DFT results

1. hexagonal SrPtSb (space group P63/mmc, #194): r2SCAN+rVV10 hyperbolic window width 0.31 eV, absorptive part ε_2 of the interband dielectric function averaged from 800 to 2500 nm 12
2. orthorhombic BaSrSiO4 (space group P212121, #19): r2SCAN meta-GGA energy above the convex hull 0.0 meV atom⁻¹, crystal binding energy relative to isolated atoms 6.13 eV/atom, ρ 5.08 g/cc
3. monoclinic K2Cu2MnCl6 (space group C2/m, #12): HSE06 hybrid DFT computed electronic band gap 3.6 eV
4. rhombohedral Ga2Al5P4Sb3 (space group R3m, #160), (11-20) plane strained biaxially by +3%: PBE0+SOC mean atomic volume 25 Å³ per atom
5. triclinic Ge7Si9 (space group P1, #1): HSE06 hybrid DFT computed min. direct gap 1.07 eV, computed band gap in the presence of spin-orbit coupling 0.98 eV
6. hexagonal Er3CuAl3Ge2 (space group P-62m, #189): r2SCAN meta-GGA bulk modulus 94 GPa
7. tetragonal LaFeSi (space group P4/nmm, #129), (100) plane strained biaxially by +3%, remaining dimensions unchanged: r2SCAN meta-GGA computed electronic band gap 0.0 eV
8. orthorhombic Ta2NbIr (space group Ama2, #40): r2SCAN meta-GGA electronic density of states N(E_F) with SO coupling 0.37 per eV per atom, cohesive energy including spin-orbit coupling 7.49 eV/atom
9. hexagonal KBe3NiF9 (space group P-6c2, #188): HSE06 hybrid DFT maximum absolute local magnetic moment on Ni (atomic-sphere integration) 1.78 μ_B
10. trigonal Ca2In2S5 (space group P-3m1, #164), temp. 300 K: r2SCAN+rVV10 wavenumber below which modes carry 50% of the heat in a polycrystal with 100 nm grains 74 cm^-1, wavenumber below which modes carry 90% of the heat in a polycrystal with 100 nm grains 132 cm^-1
11. amorphous HfLuOx (Hf:Lu = 81:19): r2SCAN with HSE06's shift (remark: a learned potential made the glass) computed Tauc-plot optical bandgap 5.48 eV, index of refraction (n) for 633 nm light 2.070
12. trigonal LiGaPaCl6 (space group P-31c, #163): r2SCAN+rVV10 energy above the convex hull 64 meV atom⁻¹, crystal binding energy relative to isolated atoms 4.06 eV/atom, ρ 3.49 g/cc, E_form (SOC) -1.899 eV/atom
13. monoclinic K3Al2As3 (space group P21/m, #11), As antisite on the Al site, optimal growth conditions for forming the defect: r2SCAN+rVV10 with HSE06 band edges (remark: further charges may be stable) E_f(q = +1, E_F = E_VBM) 0.84 eV, E_f(q = 0, E_F = E_VBM) 1.32 eV, E_f(q = -1, E_F = E_VBM) 2.68 eV, E_f(q = -2, E_F = E_VBM) 3.84 eV, E_f(q = -3, E_F = E_VBM) 5.97 eV, E_f(q = -4, E_F = E_VBM) 8.04 eV
14. hexagonal YIr3B2 (space group P6/mmm, #191): r2SCAN meta-GGA ρ (I ∥ a) at 300 K 76 micro-ohm cm, c-axis resistivity at 300 K 29 micro-ohm cm
15. monoclinic AuTeI (space group P21/c, #14): r2SCAN + SOC (remark: The undoped crystal's own electrons and holes change the coefficient by 10 μV/K or more up to 10¹⁸ per cm³ at 600 K and up to 10¹⁹ at 900 K, and the second set's often at heavier doping and lower temperature too. Those values hang on the gap, and on giving electrons and holes the same relaxation time. r2SCAN usually makes a gap too narrow. HSE06 gives these bands a gap of 1.15 eV) thermopower S (undoped, best-conducting direction, 600 K) 30 uV/K, thermopower S (undoped, best-conducting direction, 900 K) 8 uV/K, intrinsic thermopower along the second most conductive direction at 600 K -468 uV/K, intrinsic thermopower along the second most conductive direction at 900 K -336 uV/K, thermoelectric power of the undoped crystal along its least conducting principal axis at 600 K 76 uV/K, thermoelectric power of the undoped crystal along its least conducting principal axis at 900 K 108 uV/K
16. RbKC2 (space group Pnma): HSE06 hybrid DFT computed electronic band gap 5.0 eV
17. Sr2CuF7 (space group C2/c): r2SCAN shifted to the HSE06 gap zero-frequency electronic refractive index 1.56, electronic dielectric constant 2.43, optical constant n at 589 nm 1.60, double refraction at long wavelengths 0.184, 589 nm birefringence 0.211, Abbe number V_d 14
18. orthorhombic Mg5HfPt6 (space group Cmmm, #65): r2SCAN meta-GGA shear elastic modulus 62.4 GPa, elastic modulus (E) 164 GPa, Poisson's ratio (μ) 0.31, ρ 12.7 g/cc, bulk modulus 143 GPa, A_U 0.74
19. tetragonal CuInSiTe4 (space group I-4, #82): HSE06 + SOC relaxation-time-normalized electrical conductivity of the undoped crystal at 900 K 0.00061 ×10¹⁸ per Ω m s
20. cubic FeNbF6 (space group Fm-3m, #225), (001) plane strained biaxially by +1%, remaining dimensions unchanged: MVS total magnetic moment per atom 0.4 μB/atom
21. monoclinic GaC4N2H4Cl3 (space group C2/c, #15), electrons as charge carriers: HSE06 + SOC Seebeck coefficient S at T = 600 K and doping concentration 1e+18 cm⁻³ -734 uV/K, Seebeck coefficient S at T = 600 K and doping concentration 1e+19 cm⁻³ -535 uV/K, Seebeck coefficient S at T = 600 K and doping concentration 1e+20 cm⁻³ -337 uV/K, Seebeck coefficient S at T = 600 K and doping concentration 1e+21 cm⁻³ -137 uV/K
22. monoclinic AgTaBr6 (space group C2/m, #12): HSE06 hybrid DFT computed electronic band gap 1.8 eV
23. triclinic C19H12F4I2O2S (space group P-1, #2): r2SCAN+rVV10 V_zz(S) -19.4 ×10²¹ V/m², EFG asymmetry (S) 0.26, absolute value of the nuclear quadrupole coupling constant of sulfur 32.5 MHz, highest S NQR frequency 16.4 MHz
24. tetragonal Fr2HgF5 (space group P4/mmm, #123): r2SCAN + SOC local orbital moment on Hg for spin quantisation along the c axis 0.224 μ_B, local orbital moment on Hg for spin quantisation along the a axis 0.069 μ_B